DFT results

crystal	space group	method	result
CaAu₂InAl	P4/nmm	r²SCAN	volume of the conventional unit cell (Z = 2) 217.9 Å³; volume per atom 21.79 Å³
MgNb₂O₆	Pbcn	revPBE+D3	volume of the conventional unit cell 410.0 Å³; number of atoms in the cell 36; volume per atom 11.39 Å³
BaMgO2	P3121	r²SCAN	volume of the conventional unit cell 203.6 Å³; number of atoms in the cell 12
rock salt FeH	-	r²SCAN	volume of the conventional unit cell (8 atoms) 54.56 Å³
In₂GaAlS₆	R3	PBEsol	volume of the conventional unit cell (hexagonal axes, 30 atoms) 590.5 Å³; volume per atom 19.68 Å³
Zr₂NiCu	P2₁/m	r²SCAN	volume of the conventional unit cell 136.1 Å³; number of formula units Z 2; volume per atom 17.01 Å³
α-CsPbI3	Pm-3m	r²SCAN	volume of the conventional unit cell 255.8 Å³; number of formula units Z 1
Hf3ZrTe4SSe3	Cm	r²SCAN+D3(BJ)	volume of the conventional unit cell (24 atoms) 673.3 Å³
wurtzite-stannite Cu2ZnGeS4	Pmn21	HSE06	volume of the conventional unit cell (Z = 2) 302.9 Å³
ZnAu₂SiTe₄	I4̄2m	r²SCAN	volume of the conventional unit cell 470.6 Å³; number of atoms in the cell 16; volume per atom 29.41 Å³
BaMg₂La	Fm3̄m	r²SCAN	volume of the conventional unit cell 577.1 Å³; number of formula units Z 4; volume per atom 36.07 Å³
Mg₂SnSiN₄	I4̄	PET-OMAD-S (machine-learned potential)	volume of the conventional unit cell 196.0 Å³; number of atoms in the cell 16; volume per atom 12.25 Å³